Computed values

| crystal | space group | system | method | remark | result |
|---|---|---|---|---|---|
| N$_{2}$OZr$_{2}$ | P1 | S$_\text{N}$, 1a site (0.49, 0.8, 0.52), most favorable growth conditions for the defect | r²SCAN with HSE06 band edges | - | energy of formation for net charge +1 with the electron chemical potential at the VBM 0.23 eV; energy of formation for net charge 0 with the electron chemical potential at the VBM 2.87 eV |
| Ga$_{3}$AlN$_{4}$ (gallium aluminum nitride) | P-43m | N$_\text{i}$, under the most favorable growth conditions for the defect | r²SCAN with HSE06 band edges | further charges may be stable | energy of formation for net charge +3 with the electron chemical potential at the VBM 3.26 eV; energy of formation for net charge +2 with the electron chemical potential at the VBM 3.21 eV; energy of formation for net charge +1 with the electron chemical potential at the VBM 3.72 eV; energy of formation for net charge 0 with the electron chemical potential at the VBM 6.08 eV; energy of formation for net charge -1 with the electron chemical potential at the VBM 8.77 eV |
| 8H-ZnS | P63mc | Cu on Zn's site, site 2b at 1/3 2/3 0.12, in the growth that favours it most | r²SCAN with HSE06 band edges | - | energy of formation for net charge +3 with the electron chemical potential at the VBM 1.20 eV; energy of formation for net charge +1 with the electron chemical potential at the VBM 0.23 eV; energy of formation for net charge 0 with the electron chemical potential at the VBM 0.55 eV; energy of formation for net charge -1 with the electron chemical potential at the VBM 1.75 eV |
| dimagnesium titanate | P4$_{1}$22 | V$_\text{Ti}$, under the most favorable growth conditions for the defect | r²SCAN with HSE06 band edges | further charges may be stable | energy of formation for net charge -2 with the electron chemical potential at the VBM 10.98 eV; energy of formation for net charge -3 with the electron chemical potential at the VBM 13.58 eV; energy of formation for net charge -4 with the electron chemical potential at the VBM 16.91 eV |